DFT results

## YCuAgSi2 (space group I-4m2)
r2SCAN meta-GGA results
states at the Fermi level per eV per atom of its element (Y 4d): 0.36
states at the Fermi level per eV per atom of its element (Cu 3d): 0.067
states at the Fermi level per eV per atom of its element (Ag 4d): 0.047
states at the Fermi level per eV per atom of its element (Si 3p): 0.19

## LiPdGaO4 (space group Imma)
r2SCAN meta-GGA results
nearest neighbours (Li–O): 1.96 Å
nearest neighbours (Ga–O): 1.98 Å
nearest neighbours (Pd–O): 2.01 Å

## MnFe2Ge2(101) surface (space group Pmma), Ge-terminated, with MnFe beneath and, on the other side, Ge-terminated, with Fe beneath
r2SCAN meta-GGA results
mean surface energy: 1.44 J/m²
mean tensile surface stress averaged over directions: 0.9 N/m

## Ba3Hf2O7 (space group I4/mmm), Ba vacancy, Wyckoff 4e, x = 0, y = 0, z = 0.19
r2SCAN with HSE06 band edges results
emission width at 300 K (electron capture at charge -1): 0.67 eV